time-dependent r2SCAN predicts that Tc2Os3C (P6_3/mmc, hexagonal) has a TDDFT principal electron energy-loss peak position of 30.4 eV.